Formula, Space group, System, Functional, Remark, Refractive index, Birefringence, expt.
Cr2O3, R-3c, on the r2SCAN+U structure, "r²SCAN+U with independent particles and r²SCAN+U's gap, at 589 nm", -, 2.61, 0.0628, "refractive index 2.551 (at 589 nm, 298 K)"
α-BiB3O6, C2, -, PBE+D3, "of the electrons alone, at long wavelengths", 1.88, 0.197, "refractive index 1.917 (single crystal, at 1064 nm, greatest principal value, 298 K)"